Simulation summary

Within r2SCAN with HSE06 band edges, antisite fluorine on the oxygen sublattice (F_{O}) in orthorhombic BaGeOF4 (space group Pbcm, No. 57) (in the growth regime where the defect forms most readily) is found to have a formation energy with Fermi level in mid gap of 0.42 eV.

Within r2SCAN+rVV10, orthorhombic C12H12Br2CdN4O6 (space group Fdd2, No. 43) is found to have a mean electron effective mass of 16.00 electron masses.